First-principles data

rhombohedral Sc3O2S2 [R-3m] by r2SCAN+rVV10 => volume of the conventional unit cell (hexagonal axes, 21 atoms) 308.9 Å³
TlHoF6 [R-3] by r²SCAN => volume of the conventional unit cell (hexagonal axes, 24 atoms) 456.2 Å³
cubic AuHg3 [Pm-3n] by PBE => volume of the unit cell 185.5 Å³, number of atoms in the cell 8
tetragonal CaPbTi2O6 [I4mm] by PBE => unit cell volume (Z = 2) 268.0 Å³
kesterite-type Cu2ZnGeTe4 by PBEsol => volume of the unit cell 425.1 Å³, number of formula units Z 2
monoclinic Ta10PdPt [C2/m] by EAM (force field) => unit cell volume 429.3 Å³, number of formula units Z 2
tetragonal Fe2AlSb [P4/mmm] by r2SCAN+rVV10 => volume of the unit cell 55.48 Å³, number of formula units Z 1
HfNi2Cu3 [P6/mmm] by r²SCAN => cell volume V 77.53 Å³, number of formula units Z 1